Calculated properties

* ScIn₂GaN₄ (space group Cmmm): DFT (r2SCAN) cell volume 186.1 Å³, number of formula units Z 2
* Pb2Cu2Ge3O9 (space group P3): HSE06+D3 cell volume V 416.3 Å³, number of formula units Z 2, volume per atom 13.01 Å³
* RuAl (space group P2/m): r2SCAN+SOC unit cell volume 82.43 Å³, number of formula units Z 3, volume per atom 13.74 Å³
* K₄NbS₂F₃ (space group R3m): HSE06+D3 volume of the conventional unit cell (hexagonal axes, 30 atoms) 541.5 Å³
* Ti₂VMoN₂ (space group Imm2): PET-OMAD-S (machine-learned potential) unit cell volume 139.7 Å³, number of atoms in the cell 12
* SrGeS₃ (space group Pm3̄m): DFT (r2SCAN) conventional cell volume 109.4 Å³, number of formula units Z 1, volume per atom 21.87 Å³
* W (space group Fm-3m): DFT-PBEsol unit cell volume 63.93 Å³, number of atoms in the cell 4
* Hg₂Zn₃Se₄Te (space group R3m): MACE-MPA-0+D3(BJ) (machine-learned potential) conventional cell volume (hexagonal axes) 796.4 Å³, number of atoms in the cell 30, volume per atom 26.55 Å³
* Co₇Au (space group Fm3̄m): DFT-PBEsol unit cell volume (Z = 4) 361.4 Å³, volume per atom 11.30 Å³
* Li2Sr5O5 (space group R3m): DFT (r2SCAN) volume of the conventional unit cell (hexagonal axes) 626.0 Å³, number of formula units Z 3, volume per atom 17.39 Å³
* AgCuZn₄ (space group C2/m): DFT (r2SCAN) volume of the conventional unit cell (Z = 2) 167.8 Å³, volume per atom 13.98 Å³
* BaCaPdAg (space group C2): DFT (r2SCAN) cell volume V (Z = 2) 232.9 Å³, volume per atom 29.11 Å³
* SnV₆O₁₂ (space group R3̄): r2SCAN+U unit cell volume (hexagonal axes) 572.9 Å³, number of atoms in the cell 57, volume per atom 10.05 Å³
* Zr₃Ru₂Pb₂ (space group I4/mmm): DFT (r2SCAN) unit-cell volume 304.2 Å³, number of formula units Z 2
* Bi₃AsSe₃ (space group R3m): hybrid DFT (HSE06) volume of the conventional unit cell (hexagonal axes, 21 atoms) 603.3 Å³
* CaCu₂Ge₂ (space group I4/mmm): WC conventional cell volume (10 atoms) 170.9 Å³, volume per atom 17.09 Å³